{"formula": "LiNbO3", "sg": "Amm2", "xc": "PBE", "cell volume (Z = 2) [Å³]": 126.5, "volume per atom [Å³]": 12.65}
{"formula": "Zn₆WTi", "sg": "P4/mmm, #123", "xc": "LDA", "cell volume (Z = 1) [Å³]": 107.5}
{"formula": "PbAlAg₂La", "sg": "I4₁/amd, #141", "xc": "PBEsol", "cell volume (40 atoms) [Å³]": 918.2}
{"formula": "YInS2", "sg": "P-3m1", "xc": "optB86b-vdW", "cell volume [Å³]": 102.6, "number of atoms in the cell": 4}
{"formula": "CrCdGeO₅", "sg": "C2/c, #15", "xc": "PBE+U", "cell volume [Å³]": 392.0, "number of atoms in the cell": 32, "volume per atom [Å³]": 12.25}
{"formula": "Ti₂GeSi₃", "sg": "P4/nmm, #129", "xc": "r2SCAN+D3(BJ)-ATM+SOC", "cell volume [Å³]": 172.5, "number of atoms in the cell": 12}
{"formula": "Ga₂Au₂GdSr", "sg": "P3̄m1, #164", "xc": "r2SCAN", "cell volume (6 atoms) [Å³]": 139.0}
{"formula": "NiHfTe2", "sg": "P3m1", "xc": "r2SCAN", "cell volume (4 atoms) [Å³]": 106.6, "volume per atom [Å³]": 26.66}